optB86b-vdW gives β-cadmium tellurite (space group #62) a conventional cell volume of 1195 Å³ and a number of formula units Z of 16.

PET-MAD-S 1.6 (machine-learned potential) gives magnesium sulfide (space group #186) a unit cell volume of 363.3 Å³ and a number of formula units Z of 8.

PET-OMAD-S (machine-learned potential) predicts that Sn2Pb3CGe4 (space group Imm2) has a cell volume (Z = 2) of 547.0 Å³.

GGA-PBEsol predicts that MnCo3 (space group #166) (remark: doubtful) has a volume of the unit cell (hexagonal axes, Z = 3) of 122.3 Å³.

r2SCAN+D3(BJ) predicts that Cu2SiGeO6 (space group #25) has a volume of the unit cell (10 atoms) of 116.1 Å³ and a volume per atom of 11.61 Å³.

r²SCAN predicts that PdBe4Zn (space group #186) has a unit cell volume (Z = 2) of 116.3 Å³.

r²SCAN gives SrIr2In5 (space group #71) a unit-cell volume of 374.9 Å³ and a number of atoms in the cell of 16.

r²SCAN gives 1T-titanium ditelluride (space group #164) a unit cell volume (3 atoms) of 86.49 Å³ and a volume per atom of 28.83 Å³.

MS2 predicts that Pb3Bi2S6 (space group #63) has a conventional cell volume of 1133 Å³, a number of formula units Z of 4 and a volume per atom of 25.75 Å³.

PET-MAD-S 1.6 (machine-learned potential) predicts that Zr3O (space group #167) has a cell volume V (hexagonal axes, Z = 6) of 432.5 Å³ and a volume per atom of 18.02 Å³.

PET-OMat-S (machine-learned potential) gives NbGaF6 (space group #2) a unit cell volume of 173.6 Å³ and a number of formula units Z of 1.

r²SCAN gives Sc3ZrO (space group #160) a unit-cell volume (hexagonal axes, Z = 3) of 283.1 Å³.